When Pb4CdTe3Se2 (space group C2/m) is calculated with GFN1-xTB (tight binding), the highest Gamma-point phonon wavenumber of the calculated cell is 161.3 1/cm.